Computed values

Task: estimate the PBE0 result for BeLiBO3 (P-1).
Answer: cell volume 101.6 Å³ and number of atoms in the cell 12

Q: What does r2SCAN meta-GGA give for rock-salt CaSe?
A: The cell volume is 209.9 Å³ and the number of formula units Z is 4.

Task: estimate the MACE-MPA-0 (machine-learned potential) result for SnHgCu2S2Se2 (Fmm2).
Answer: cell volume (Z = 4) 757.7 Å³ and volume per atom 23.68 Å³

Q: What does r2SCAN meta-GGA give for Y5C3P (P63/mmc)?
A: The cell volume (18 atoms) is 398.3 Å³.